First-principles data

[Meep, on r²SCAN] HoB (Cmcm, No. 63): polarization contrast ratio of the wire grid at a wavelength of 365 nm = 15.7 dB, WGP transmittance T at λ = 365 nm = 64 %